Q: What does PET-MAD, on a structure that it relaxed and DFT didn't give for the CuGa(101) surface [P4/mmm]?
A: The MLIP adsorption energy E_ads of H at the MLIP-relaxed geometry is 0.12 eV, the MLIP adsorption energy of CO (MLIP-relaxed structure) is -0.39 eV and the adsorption energy difference E_ads(H) − E_ads(CO) from MLIP relaxations is 0.51 eV.

Task: estimate the learned potential, on a structure that it relaxed and DFT didn't result for the Mg2Cu3Si(10-10) surface [P63/mmc].
Answer: MLIP adsorption energy E_ads of H at the MLIP-relaxed geometry -0.45 eV, MLIP adsorption energy of CH3 (MLIP-relaxed structure) 0.40 eV and adsorption energy difference E_ads(H) − E_ads(CH3) from MLIP relaxations -0.85 eV